Fe₃Zn(110) surface (Fm3̄m) by DFT-r2SCAN → work function 4.78 eV
Cu₄SiP₈(110) surface (I4₁/a), outermost layer Cu, subsurface P, Cu and P by DFT-r2SCAN → work function 5.45 eV